Simulation summary

At the DFT-r2SCAN level, La1 S6 Sc3 in P2₁/m, #11 shows a lanthanum 5d occupation number per atom of 1.8, a lanthanum 4f occupation number per atom of 0.2, a centroid of the occupied La 4f PDOS (E_VBM = 0) of -1.91 eV, a scandium 3d occupation number per atom of 1.6, a sulfur 3p occupation number per atom of 4.8 and a centroid of the occupied S 3p PDOS (E_VBM = 0) of -2.52 eV.
According to SevenNet-l3i5 (machine-learned potential), Ba1 Ga2 La1 O6 in Fm-3m, #225 has a minimum optical phonon frequency ω_min at the Γ point (imaginary modes negative) of -156.7 cm⁻¹.
At the r2SCAN and r2SCAN+rVV10 level, Mg3Te2Se in Cc shows a high-frequency relative permittivity of 4.79, an ionic dielectric constant of 2.34, a refraction index of 2.19, a linear birefringence of 0.002, a below-gap reflectance of 0.139 and an electronic polarisability of 24.6 Å³ per formula unit.
At the r2SCAN+rVV10 level, Fr5 O2 Pd1 Se1 in P4/mmm, #123 shows a palladium 4d occupation number per atom of 8.9, a centre of gravity of the occupied Pd 4d states with respect to the Fermi energy of -2.47 eV, an oxygen 2p occupation number per atom of 5.2, a centre of gravity of the occupied O 2p states with respect to the Fermi energy of -2.89 eV, a selenium 4p occupation number per atom of 5.3 and a centre of gravity of the occupied Se 4p states with respect to the Fermi energy of -1.58 eV.
According to DFT-r2SCAN, K2Zn2Be2Si3O11 in Imma has a static dielectric constant ε0 of 7.0.
According to DFT-r2SCAN, La2Pt in Cmc21 has a closest La–Pt contact distance of 2.96 Å.
At the DFT-r2SCAN level, cubic CsClO4 in F-43m shows a formation energy relative to the convex hull of 32 meV per atom, a cohesive energy (E_coh) of 2.96 eV per atom and a volumetric mass density of 3.14 g/cm³. Experiment gives CsClO4 (Pnma) a density of 3.33 g/cm³ (277 K).
According to DFT-HSE06, SnWMo2O8 in P-1 (remark: without scattering by spins) has a κL along a at 300 K (HSE06, BTE) of 22.56 W/(m·K), a phononic thermal conductivity κph parallel to the crystallographic b axis at 300 K from the BTE at the HSE06 level of 20.59 W/(m·K), a c-axis lattice thermal conductivity at 300 K from the Boltzmann transport equation with HSE06 of 22.94 W/(m·K), an average lattice thermal conductivity without isotope scattering at 300 K from the Boltzmann transport equation using HSE06 of 21.59 W/(m·K) and a largest eigenvalue of the κl tensor at 300 K (HSE06 + BTE) of 24.15 W/(m·K).
According to r2SCAN+U and HSE06, perovskite InCrO₃ has a high-frequency relative permittivity of 4.93, an ionic dielectric constant of 22.1, a refraction index of 2.22, a linear birefringence of 0.029, a below-gap reflectance of 0.144 and an electronic polarisability of 7.12 Å³ per formula unit.
At the DFT-r2SCAN level, Mo3 Ti1 V4 in P4/mmm, #123 shows an electric field gradient Vzz at Ti of -0.02 ×10²¹ V/m², an electric field gradient Vzz at V of -1.32 ×10²¹ V/m², a V quadrupolar asymmetry parameter ηQ of 0.89, an absolute value of eQV_zz/h at the vanadium nucleus of 1.66 MHz and a highest pure quadrupole resonance frequency of vanadium of 0.325 MHz.
According to r2SCAN+rVV10, a film of CoAl(110) on Hf(10-11), fit 3 has a work of separation W_sep of 4.21 J/m², a closest atomic contact across the interface of 2.45 Å and a Φ(CoAl) − Φ(Hf) of 0.973 eV.
At the r2SCAN + spin-orbit coupling level, holes in Sr2BN2F in Pnma shows a S (300 K, doping 1e+18 cm⁻³) of 542 μV/K, a S (300 K, doping 1e+19 cm⁻³) of 345 μV/K, a S (300 K, doping 1e+20 cm⁻³) of 162 μV/K and a S (300 K, doping 1e+21 cm⁻³) of 37 μV/K.
At the DFT-HSE06 level, free carriers (electrons) in Ag1 Sn1 Tm1 in P6₃mc, #186 shows a S (900 K, doping 1e+18 cm⁻³) of -28 μV/K, a S (900 K, doping 1e+19 cm⁻³) of -28 μV/K, a S (900 K, doping 1e+20 cm⁻³) of -29 μV/K and a S (900 K, doping 1e+21 cm⁻³) of -31 μV/K.
According to r2SCAN+U, Ba2CuCr2F14 in C2/c has a magnetic moment of 0.00 μB/atom.
At the DFT-HSE06 level, Ag1 Au3 in I4/mmm, #139 shows a calculated electronic band gap of 0.00 eV.
According to DFT-r2SCAN, Ca8N4S in F-43m (remark: signs depend on the cell's orientation) has a linear electrooptic coefficient r41 (ionic term) of 0.99 pm/V.